compound; space group; method; result
In2Al3GaAs4Sb2; Cm; DFT-PBEsol; "unit cell volume 636.6 Å³; number of atoms in the cell 24"
HgTe; F-43m; r2SCAN+SOC; "volume of the unit cell 283.1 Å³; number of formula units Z 4"
SrPbIn2Ge8N14; P1; DFT-r2SCAN; "volume of the conventional unit cell 333.3 Å³; number of atoms in the cell 26"
indium gallium aluminum nitride (InGa3AlN5); R3m; DFT-PBEsol; "cell volume (hexagonal axes) 359.3 Å³; number of formula units Z 3"
sodium bismuth selenide (NaBiSe2); P4/mmm; PBE+D3; "unit cell volume 104.6 Å³; number of atoms in the cell 4"
La-Zn-Al compound LaZn3Al; I4mm; DFT-PBEsol; cell volume V (10 atoms) 191.8 Å³
Zr8W; I4/mmm; PET-OMAD-S (machine-learned potential); unit cell volume (Z = 2) 381.2 Å³
In8Ga4Sb5P7; C2; DFT-r2SCAN; unit cell volume (Z = 2) 1313 Å³
C15 Laves phase BaPd2; Fd-3m; r2SCAN+rVV10; "unit cell volume 506.4 Å³; number of atoms in the cell 24"
gallium monoarsenide (GaAs); -; GFN1-xTB (tight binding); "volume of the conventional unit cell 192.7 Å³; number of atoms in the cell 8"
Ru-Ni compound Ru5Ni; P-6m2; AM05; cell volume V (Z = 1) 76.64 Å³
KLaP2S6; P21/c; r2SCAN+rVV10; unit-cell volume (40 atoms) 960.4 Å³
TiGeO4; P-421m; rigid-ion Morse (force field); "unit cell volume 119.1 Å³; number of formula units Z 2"
NaLaSSe; R3m; PET-OMat-S (machine-learned potential); "cell volume V (hexagonal axes, 12 atoms) 328.3 Å³; volume per atom 27.36 Å³"
TaW2Mo13; P4/mmm; DFT-r2SCAN; "cell volume 252.5 Å³; number of atoms in the cell 16"
Sc-Al-Sn compound ScAlSn; Cmcm; rSCAN; "cell volume V 255.0 Å³; number of formula units Z 4"